Calculated properties

CrMnSTe (P3m1) | SevenNet-l3i5 (machine-learned potential) | unit cell volume 74.84 Å³ | number of formula units Z 1
Bi2Ti3VZr3 (P-62m) | HSE06 | unit cell volume 186.3 Å³ | number of atoms in the cell 9 | volume per atom 20.70 Å³
CoF6Li2Mg (R3) | CAM-B3LYP | cell volume (hexagonal axes, 30 atoms) 302.5 Å³
MoS4Ti (Pm) | r²SCAN+D3(BJ) | volume of the conventional unit cell 109.3 Å³ | number of formula units Z 1
Al4C7Hf4Na (P-3m1) | r²SCAN | unit cell volume 197.8 Å³ | number of atoms in the cell 16 | volume per atom 12.36 Å³
Ca3O8Ta2 (R-3m) | SevenNet-0 (machine-learned potential) | conventional cell volume (hexagonal axes, 39 atoms) 587.7 Å³
Co3Ni2Pt (P3m1) | HSEsol | volume of the conventional unit cell (Z = 1) 72.28 Å³
Sc2C (R-3m) | PBEsol | cell volume (hexagonal axes) 155.6 Å³ | number of formula units Z 3 | volume per atom 17.29 Å³
BeO3Ti (R-3c) | HSE06 | unit cell volume (hexagonal axes, 30 atoms) 268.5 Å³
As3BaNi3 (Pm-3n) | r²SCAN | unit cell volume (14 atoms) 274.5 Å³
AlN8Sc6Y (Cmmm) | PET-MAD-S 1.6 (machine-learned potential) | unit-cell volume 362.9 Å³ | number of formula units Z 2 | volume per atom 11.34 Å³
Al4CoNi2 (C2/m) | r²SCAN | volume of the unit cell 170.2 Å³ | number of atoms in the cell 14 | volume per atom 12.16 Å³
CrO4Ta (Pmmm) | r²SCAN | unit cell volume (Z = 2) 130.7 Å³ | volume per atom 10.89 Å³
Cu2FeHfS4 (Pc) | r²SCAN | unit-cell volume (Z = 2) 302.1 Å³ | volume per atom 18.88 Å³
Ba6WMo3O18 (R3) | HSE06 | unit-cell volume (hexagonal axes) 1248 Å³ | number of formula units Z 3 | volume per atom 14.86 Å³
RbIn4 (I4/mmm) | r²SCAN | unit cell volume 309.8 Å³ | number of formula units Z 2
Pd2Sr3Zn9 (Immm) | r²SCAN | unit cell volume 550.5 Å³ | number of atoms in the cell 28
GaNaO8S2 (C2/m) | r²SCAN+rVV10 | unit cell volume 277.9 Å³ | number of formula units Z 2
B2Sc (Cmmm) | PBEsol | cell volume (6 atoms) 58.87 Å³ | volume per atom 9.811 Å³
Al2O6PbZr (P4/mmm) | PBEsol | unit-cell volume 101.5 Å³ | number of atoms in the cell 10 | volume per atom 10.15 Å³
BCo4Pr (P6/mmm) | r²SCAN | unit cell volume (Z = 2) 154.9 Å³ | volume per atom 12.91 Å³
F6NOP (Pa-3) | r²SCAN+rVV10 | unit cell volume 830.9 Å³ | number of formula units Z 8
Ni9Si4B2 (I-42m) | r²SCAN | volume of the unit cell (Z = 2) 303.6 Å³ | volume per atom 10.12 Å³
Bi3Pd5Sc2 (Pc) | r²SCAN+rVV10 | cell volume V (Z = 8) 1662 Å³
BaRaSe2 (R-3m) | optB88-vdW | unit cell volume (hexagonal axes, 12 atoms) 454.9 Å³ | volume per atom 37.91 Å³
HgTe7Zn6 (I-4m2) | r²SCAN | conventional cell volume 826.4 Å³ | number of atoms in the cell 28 | volume per atom 29.51 Å³
Mg3SeTe4Zn2 (R3m) | PBEsol | cell volume V (hexagonal axes) 894.3 Å³ | number of atoms in the cell 30 | volume per atom 29.81 Å³
N2PbSr4Zn (Cmmm) | r²SCAN+rVV10 | cell volume V 393.8 Å³ | number of atoms in the cell 16 | volume per atom 24.61 Å³
As5Ga18NO42 (P1) | HSEsol | unit-cell volume 728.0 Å³ | number of formula units Z 1
NbTaVW (F-43m) | MACE-MPA-0 (machine-learned potential) | conventional cell volume 263.3 Å³ | number of formula units Z 4
AgPt2 (I4/mmm) | rMS-RPBEl | conventional cell volume 93.49 Å³ | number of formula units Z 2 | volume per atom 15.58 Å³
MoO6W (P4212) | PBEsol | volume of the unit cell 212.3 Å³ | number of formula units Z 2 | volume per atom 13.27 Å³